First-principles data

| Crystal | Symmetry | Theory | Result |
|---|---|---|---|
| CSi5 | P3m1 | GFN1-xTB (tight binding) | conventional cell volume (Z = 1) 109.8 Å³; volume per atom 18.30 Å³ |
| Li3PrSe3 | R-3 | DFT-r2SCAN | unit cell volume (hexagonal axes) 994.1 Å³; number of atoms in the cell 42 |